Computed values

According to r2SCAN+rVV10 with HSE06 band edges, an indium-on-phosphorus antisite (In_P) in WZ indium phosphide has a (-/2-) CTL above the VBM of 1.33 eV and a (-/2-) CTL below the CBM of 0.14 eV.